Computed values

A vacant oxygen site in Zn4Cu2Sr9O14 [#12] (4i site, fractional coordinates 0.08, 0, 0.59, growth regime where this defect forms most readily) was studied in r2SCAN with HSE06 band edges, where its defect formation energy at the valence band maximum (q = +2) equals -1.30 eV, its defect formation energy at the valence band maximum (q = +1) equals 0.49 eV, its defect formation energy at the valence band maximum (q = 0) equals 2.56 eV, its defect formation energy at the valence band maximum (q = -1) equals 5.94 eV and its defect formation energy at the valence band maximum (q = -2) equals 9.72 eV. The hydrogen interstitial in Ba3Si2As4 [#15] (in the growth environment that most promotes this defect) was studied in r2SCAN+rVV10 with HSE06 band edges, where its defect formation energy at the valence band maximum (q = +1) equals 0.43 eV and its defect formation energy at the valence band maximum (q = -1) equals 2.02 eV. Within r2SCAN with HSE06 band edges, antisite sulfur on the zinc sublattice in ordered Mg0.25Zn0.75S [#121] (Wyckoff 4d, x = 0, y = 0.5, z = 0.25, most favourable chemical potentials for this defect) (remark: further charges may be stable) is found to have a defect formation energy at the valence band maximum (q = +3) of 1.53 eV, a defect formation energy at the valence band maximum (q = +2) of 1.17 eV, a defect formation energy at the valence band maximum (q = +1) of 1.50 eV, a defect formation energy at the valence band maximum (q = 0) of 2.28 eV, a defect formation energy at the valence band maximum (q = -1) of 4.23 eV and a defect formation energy at the valence band maximum (q = -2) of 6.71 eV. Chlorine substituting for oxygen in C14H8Cu2N6O [#15] (Δμ from equilibrium with the host's decomposition products) was studied in r2SCAN+rVV10 with HSE06 band edges, where its defect formation energy at the valence band maximum (q = 0) equals 4.03 eV.